DFT results

Q: What does PBEsol+DMFT give for the point defect Ir_Fe in L12 Fe3Ge (sublattice concentration 1/24)?
A: The largest persistent d-electron local moment in the paramagnet is 1.905 μ_B and the max. instantaneous d moment is 2.385 μ_B.

Task: estimate the PBEsol+DMFT result for W2CoAg (No. 25).
Answer: largest persistent d-electron local moment in the paramagnet 0.264 μ_B, max. instantaneous d moment 1.518 μ_B and mass enhancement m*/m 1.222